Formula; Symmetry; Case; expt.; Theory; Result
Ti3MoSn2; Cmmm; -; -; r2SCAN meta-GGA; "MFA critical temperature Tc 103 K; magnon energy bandwidth 170 meV; maximum magnon velocity 27 km/s"
γ-cesium lead triiodide; -; -; CsPbI3 (phase not stated): refractive index 2.46 (at 435 nm); r2SCAN+rVV10 shifted to the HSE06 gap; "static index of refraction (electronic only) 2.26; high-frequency dielectric constant ε∞ 5.09; real part of the complex refractive index at 589 nm 2.51; Δn (long-wavelength limit) 0.066; double refraction for 589 nm light 0.118; E_onset (direct absorption, α = 1/μm) 2.40 eV"
Al₅InP₃Sb₃; #156; (0001)-plane biaxial strain: +1.6%, cell clamped out of plane; -; mBEEF; "strain energy per atom 5.995 meV/atom; mean biaxial stress (tension positive) 2.330 GPa"
BaGe3; I4/mmm; -; -; r2SCAN meta-GGA; "free-carrier plasma energy without interband screening 4.48 eV; smallest eigenvalue of the unscreened plasma frequency tensor 2.02 eV; lowest bulk plasmon energy 12.56 eV; quasi-static Q_LSPR (−ε1/ε2) at 633 nm 0.15; solar absorptance αs (opaque) 38 %"
TiAg₃Br₂F₆; #12; -; -; r2SCAN meta-GGA; "ρλ along the worst axis 111 ×10⁻¹⁶ Ω m²; spin polarization P of the electric current -53 %"
AgK₅As₂; #166; -; -; HSE06 hybrid DFT; ΔEf -0.40 eV/atom
Hg₂CrV₆; #139; -; -; a learned potential, on slabs that it relaxed and DFT didn't; "Wulff-averaged surface energy from slabs optimized by a machine learning interatomic potential without DFT relaxation 1.63 J/m^2; relative area of the predominant {hkl} family on the equilibrium crystal shape (ECS), from MLIP-optimized slabs without DFT reoptimization 49 %; Wulff shape flatness (MLIP-relaxed slabs, no DFT relaxation) 1.99; Wulff shape elongation (MLIP-relaxed slabs, no DFT relaxation) 1; sphericity of the equilibrium crystal shape from slabs relaxed with a machine-learning potential rather than DFT 0.84"
Au₂HfSc; #123; -; -; r2SCAN meta-GGA; density of states at the Fermi energy 0.86 per eV per atom